Simulation summary

[r2SCAN+U and HSE06] Cr4OF11 (space group P2) (remark: signs depend on the cell's orientation): piezoelectric stress coefficient e34 = 0.02 C/m², piezoelectric stress coefficient e36 = 0.00 C/m²
[r²SCAN] Bi6TiO8(PO4)2 (space group C2) (remark: signs depend on the cell's orientation): piezoelectric stress coefficient e34 = -1.08 C/m², piezoelectric stress coefficient e36 = -0.50 C/m²
[r²SCAN] monoclinic zinc titanium niobium oxide (ZnTiNb2O8) (space group P2, no. 3) (remark: signs depend on the cell's orientation): piezoelectric stress coefficient e34 = 4.16 C/m², piezoelectric stress coefficient e36 = 2.03 C/m²